Q: What does WC give for monoclinic SnGe$_3$Se$_8$ (C2)?
A: The hole mass (harmonic mean over directions) is 0.369 m_e and the energy of mixing from GeSe2 and SnSe2 in the I-42d structure is 0.420 meV/atom.

Task: estimate the N12 result for hexagonal AuRhO$_2$ (P6$_3$/mmc).
Answer: hole mass (harmonic mean over directions) 3.543 m_e, shear modulus (Hill average) 53.97 GPa, Young's modulus (Hill average) 147.4 GPa, elastic constant C11 251.8 GPa and elastic constant C12 113.4 GPa

Task: estimate the r2SCAN result for trigonal Cs$_2$ZrBr$_6$ (P$\bar{3}$m1) (remark: doubtful).
Answer: hole mass (harmonic mean over directions) 1.513 m_e

Task: estimate the r2SCAN+D4 result for Al2GaPAs2 (Imm2) (+6.75% shear strain between [100] and [001]).
Answer: hole mass (harmonic mean over directions) 0.269 m_e, energy relative to the unstrained cell 19.39 meV/atom and shear stress 4.232 GPa

Task: estimate the rMGGAC result for K2Mg2AsP (P4mm) (1 + 1 superlattice) (remark: doubtful).
Answer: hole mass (harmonic mean over directions) 0.806 m_e

Task: estimate the MS-B86bl result for rhombohedral Zr$_2$TiS$_3$Se$_3$ (R3).
Answer: hole mass (harmonic mean over directions) 0.280 m_e

Q: What does PBEsol give for La2YBiO4Te2 (Amm2) (-3% uniaxial strain along [010], other dimensions held)?
A: The hole mass (harmonic mean over directions) is 0.525 m_e, the energy relative to the unstrained cell is 9.896 meV/atom and the uniaxial stress, positive in tension is -5.174 GPa.

Task: estimate the PBEsol result for trigonal Mg$_3$Zn$_3$S$_4$Se$_2$ (P3m1) ([1$\bar{1}$00] axis strained by +2%, remaining dimensions unchanged).
Answer: hole mass (harmonic mean over directions) 0.442 m_e, energy relative to the unstrained cell 2.331 meV/atom and uniaxial stress, positive in tension 1.823 GPa

Task: estimate the optB88-vdW result for rhombohedral LuAgSSe (R$\bar{3}$m).
Answer: hole mass (harmonic mean over directions) 0.976 m_e

Task: estimate the PBEsol+D3(BJ) result for SnBiF5 (C2/c) (remark: doubtful).
Answer: hole mass (harmonic mean over directions) 0.757 m_e

Task: estimate the MS2 result for monoclinic AlPSe (P2$_1$/m).
Answer: hole mass (harmonic mean over directions) 0.938 m_e

Q: What does r2SCAN give for monoclinic Cs$_2$BaCd$_2$O$_4$ (C2/m) (remark: doubtful)?
A: The hole mass (harmonic mean over directions) is 2.038 m_e.

Task: estimate the rev-vdW-DF2 result for orthorhombic BaP$_2$O$_4$H$_4$ (Ccce) (uniaxial strain ∥ [001]: -0.5%).
Answer: hole mass (harmonic mean over directions) 1.512 m_e, energy relative to the unstrained cell 0.082 meV/atom and uniaxial stress, positive in tension -0.224 GPa

Q: What does PBEsol give for CsKCa2Sb2 (P4mm)?
A: The hole mass (harmonic mean over directions) is 0.845 m_e, the shear modulus (Hill average) is 8.39 GPa, the Young's modulus (Hill average) is 21.96 GPa, the elastic constant C11 is 38.21 GPa and the elastic constant C12 is 5.48 GPa.

Task: estimate the rVV10 result for triclinic C$_9$H$_7$N$_5$ (P$\bar{1}$) (4.5 GPa) (remark: doubtful: the cell isn't fully relaxed).
Answer: hole mass (harmonic mean over directions) 1.745 m_e

Q: What does TASK give for monoclinic MgZnZrTiN$_4$ (P2/m) (remark: doubtful)?
A: The hole mass (harmonic mean over directions) is 0.747 m_e.

Q: What does HLE16 give for Rb2SCl4Br2 (I4/mmm)?
A: The hole mass (harmonic mean over directions) is 2.373 m_e.

Q: What does TASK give for GeFBr (C2/m)?
A: The hole mass (harmonic mean over directions) is 0.990 m_e.

Q: What does r2SCAN give for monoclinic ZnCdS$_4$ (P2$_1$/c)?
A: The hole mass (harmonic mean over directions) is 0.484 m_e.

Q: What does PBEsol give for tetragonal MgCdSi$_2$As$_4$ (I$\bar{4}$)?
A: The hole mass (harmonic mean over directions) is 0.198 m_e, the shear modulus (Hill average) is 29.58 GPa, the Young's modulus (Hill average) is 77.08 GPa, the highest zone-centre vibration of the computed cell is 386.1 cm⁻¹, the energy of mixing from MgSiAs2 and CdSiAs2 in the I-42d structure is -1.360 meV/atom and the Poisson's ratio (Hill average) is 0.303.

Q: What does r2SCAN give for monoclinic Tl$_2$Cu$_2$HfSe$_4$ (C2/m) (remark: doubtful)?
A: The hole mass (harmonic mean over directions) is 0.738 m_e.

Task: estimate the rVV10 result for C20H14N4 (P-1) (at 1.5 GPa).
Answer: hole mass (harmonic mean over directions) 1.764 m_e

Q: What does SCAN give for triclinic CaMgMo$_2$N$_6$ (P1) (-1% isotropic strain within the (010) plane)?
A: The hole mass (harmonic mean over directions) is 1.196 m_e.

Q: What does PBEsol+D3(BJ) give for monoclinic N (C2/m) (1 GPa) (remark: doubtful)?
A: The hole mass (harmonic mean over directions) is 3.777 m_e.

Q: What does PBEsol give for MgAg2SiSe4 (I-42m) (remark: doubtful)?
A: The hole mass (harmonic mean over directions) is 0.278 m_e.

Q: What does PBEsol give for BaMg2P2O8 (P-3) (-2% biaxial strain in the (0001) plane) (remark: doubtful)?
A: The hole mass (harmonic mean over directions) is 4.792 m_e.

Task: estimate the r2SCAN+SOC result for tetragonal CuHg$_2$BS$_4$ (I$\bar{4}$).
Answer: hole mass (harmonic mean over directions) 0.313 m_e

Task: estimate the HSE06 result for triclinic Mg$_4$Al$_3$GaAs$_4$O$_4$ (P1).
Answer: hole mass (harmonic mean over directions) 1.064 m_e and energy of mixing from MgGaAsO and MgAlAsO in the Pca21 structure 0.431 meV/atom

Q: What does vdW-DF3-opt1 give for tetragonal CdSn$_4$S$_5$ (I4) (remark: doubtful: the gap is so narrow that the bands may be inverted)?
A: The hole mass (harmonic mean over directions) is 0.238 m_e.

Task: estimate the r2SCAN result for CsCrS2O8 (P-3) (remark: doubtful).
Answer: hole mass (harmonic mean over directions) 6.974 m_e